Calculated properties

Al2GeTe (I-42d) by a photovoltaic cell's simulation (drift-diffusion, with HSE06's gap and AMSET on r²SCAN's bands) -> cell efficiency in sunlight 6.71 %, fill factor in sunlight 77 %, short-circuit current per watt in sunlight 116 mA/W, open-circuit voltage in sunlight 0.75 V